When orthorhombic ScMg2In4 (space group Cmmm) is calculated with r2SCAN (remark: metallic, and in good metals electrons carry most of the heat), the Pugh's ductility index (B/G) is 1.95, the speed of sound (longitudinal) is 4.04 km/s, the transverse elastic wave velocity vt is 2.23 km/s, the average sound velocity is 2.49 km/s, the Debye temperature TD is 255 K and the minimum phonon thermal conductivity is 0.56 W m-1 K-1. We ran r2SCAN on beta-K2SO4-type thallous selenate and found that its Pugh's ductility index (B/G) is 3.34, its speed of sound (longitudinal) is 2.22 km/s, its transverse elastic wave velocity vt is 1.03 km/s, its average sound velocity is 1.16 km/s, its Debye temperature TD is 129 K and its minimum phonon thermal conductivity is 0.33 W m-1 K-1. We ran r2SCAN on Ca3Ag3SbP2 (space group P-62m) and found that its Pugh's ductility index (B/G) is 1.64, its speed of sound (longitudinal) is 4.77 km/s, its transverse elastic wave velocity vt is 2.77 km/s, its average sound velocity is 3.07 km/s, its Debye temperature TD is 329 K and its minimum phonon thermal conductivity is 0.74 W m-1 K-1. When LaRh6Ge3Sb (space group P-6m2) is calculated with r2SCAN (remark: metallic, and in good metals electrons carry most of the heat), the Pugh's ductility index (B/G) is 2.48, the speed of sound (longitudinal) is 5.26 km/s, the transverse elastic wave velocity vt is 2.69 km/s, the average sound velocity is 3.01 km/s, the Debye temperature TD is 353 K and the minimum phonon thermal conductivity is 0.91 W m-1 K-1. We ran r2SCAN on cubic NaPd3O4 (space group Pm-3n) (remark: metallic, and in good metals electrons carry most of the heat) and found that its Pugh's ductility index (B/G) is 3.04, its speed of sound (longitudinal) is 6.02 km/s, its transverse elastic wave velocity vt is 2.88 km/s, its average sound velocity is 3.24 km/s, its Debye temperature TD is 429 K and its minimum phonon thermal conductivity is 1.3 W m-1 K-1. When tetragonal VPt7Ge2 (space group I4/mmm) is calculated with r2SCAN (remark: metallic, and in good metals electrons carry most of the heat), the Pugh's ductility index (B/G) is 3.02, the speed of sound (longitudinal) is 4.34 km/s, the transverse elastic wave velocity vt is 2.08 km/s, the average sound velocity is 2.34 km/s, the Debye temperature TD is 277 K and the minimum phonon thermal conductivity is 0.75 W m-1 K-1. When C4H5F2NO2 (space group P21/c) is calculated with r2SCAN+rVV10, the Pugh's ductility index (B/G) is 1.99, the speed of sound (longitudinal) is 3.83 km/s, the transverse elastic wave velocity vt is 2.10 km/s, the average sound velocity is 2.34 km/s, the Debye temperature TD is 339 K and the minimum phonon thermal conductivity is 1.1 W m-1 K-1. We ran r2SCAN on rhombohedral Ba2Pt6AlSi (space group R-3m) (remark: metallic, and in good metals electrons carry most of the heat) and found that its Pugh's ductility index (B/G) is 4.02, its speed of sound (longitudinal) is 3.65 km/s, its transverse elastic wave velocity vt is 1.58 km/s, its average sound velocity is 1.78 km/s, its Debye temperature TD is 191 K and its minimum phonon thermal conductivity is 0.49 W m-1 K-1.